First-principles data

- Ag2CuAl (Cm): PET-OMat-S (machine-learned potential) unit cell volume 124.2 Å³, number of formula units Z 2, volume per atom 15.53 Å³
- CaCo$_2$O$_4$ (Pmmn, No. 59): r2SCAN+rVV10 volume of the conventional unit cell 295.5 Å³, number of formula units Z 4, volume per atom 10.55 Å³
- Ni$_3$PtSi$_4$ (P2$_1$/m, No. 11): DFT (r2SCAN) cell volume 203.5 Å³, number of atoms in the cell 16
- rhombohedral perovskite LaCuO$_3$: WC unit cell volume (hexagonal axes) 341.6 Å³, number of formula units Z 6
- γ-Zr(H$_2$PO$_4$)(PO$_4$)·2H$_2$O: r2SCAN+rVV10 volume of the unit cell (38 atoms) 426.7 Å³, volume per atom 11.23 Å³
- Ti$_3$Cr$_2$Ge$_3$ (P6$_3$/mcm, No. 193): DFT (r2SCAN) volume of the conventional unit cell 241.6 Å³, number of atoms in the cell 16
- ScSbSe$_2$Te (R3m, No. 160): PET-OMAD-S+D3(BJ) (machine-learned potential) unit cell volume (hexagonal axes) 369.7 Å³, number of formula units Z 3
- InGa$_3$O$_6$ (Cm, No. 8): DFT-LDA unit cell volume 224.9 Å³, number of formula units Z 2
- Th3P4-type La$_3$Te$_4$: LAK unit cell volume 969.6 Å³, number of formula units Z 4
- half-Heusler YNiBi (F-43m): DFT (r2SCAN) cell volume (Z = 4) 269.1 Å³
- Sn2HfTiO6 (Amm2): DFT (PBEsol) volume of the unit cell (20 atoms) 265.9 Å³, volume per atom 13.30 Å³
- SrPdGa$_2$ (R$\bar{3}$m, No. 166): SevenNet-0 (machine-learned potential) volume of the conventional unit cell (hexagonal axes, 12 atoms) 271.8 Å³